Computed values

Al3BN4 (space group R3m) | PBEsol | calculated minimum direct band gap 3.675 eV
SrCu2O2 (space group I41/amd), +2.25% uniaxial strain along [110], other dimensions held | LDA | calculated minimum direct band gap 1.702 eV [experiment: SrCu2O2 (I41/amd): band gap 3.2 eV (p-type)]
RbBeSb (space group P-6m2) | HSE06 | calculated minimum direct band gap 1.542 eV | direction-averaged hole mass mh (harmonic mean) 0.301 m_e
AcLaTl2Te3Se (space group C2/m), +0.5% equibiaxial strain in (001) | PBEsol | calculated minimum direct band gap 1.284 eV
SnSb2Te4 (space group R-3m), [1-100] axis strained uniaxially by +1.5% | OFR2 | calculated minimum direct band gap 0.271 eV
CsTlHfF6 (space group P312) | AM05 | calculated minimum direct band gap 5.508 eV
CsRbAu2F8 (space group Imm2) | HISS+SOC | calculated minimum direct band gap 5.989 eV
Sr2CdO2ClBr (space group I4mm), lattice fixed to that of Sr2ZnO2ClBr | DD-PBE0 | calculated minimum direct band gap 4.022 eV